## Y2PdPt5 [Pbam, orthorhombic]
r²SCAN results
energy above the convex hull: 1 meV per atom
atomization energy per atom: 6.13 eV/atom
electronic density of states at the Fermi level N(EF): 0.61 per eV per atom
bare Sommerfeld coefficient: 11.44 mJ/(mol K²)
calculated density: 15.21 g/cm3
SOC-corrected formation energy: -0.992 eV/atom

## YMo2Fe2 [I4/mmm, tetragonal]
r²SCAN results
energy above the convex hull: 279 meV per atom
atomization energy per atom: 4.67 eV/atom
electronic density of states at the Fermi level N(EF): 0.78 per eV per atom
bare Sommerfeld coefficient: 9.25 mJ/(mol K²)
calculated density: 7.71 g/cm3

## AgC3N2H6S [P-1]
r2SCAN+rVV10 results
isochoric heat capacity CV at T = 50 K: 46 J/(mol K)
isochoric heat capacity CV at T = 100 K: 81 J/(mol K)
isochoric heat capacity CV at T = 200 K: 117 J/(mol K)
isochoric heat capacity CV at T = 298 K: 144 J/(mol K)
isochoric heat capacity CV at T = 600 K: 207 J/(mol K)
isochoric heat capacity CV at T = 1000 K: 254 J/(mol K)

## ordered Ta0.5Nb0.5C [R3m, rhombohedral]
PBEsol+DMFT results
electronic specific heat coefficient Cel/T: 0.454 mJ/(mol K²)